Simulation summary

r2SCAN with HSE06 band edges gives a Cu-on-Ca antisite defect in hexagonal CaCuP in P6_3/mmc (under the most favorable growth conditions for the defect) a midgap formation energy of 0.66 eV.